First-principles data

When SrZn2In2 in No. 139 is calculated with r2SCAN meta-GGA, the perceptual lightness L* is 80, the CIE a* is 4, the CIELAB yellow-blue coordinate b* is 1 and the C* (CIELAB color) is 4.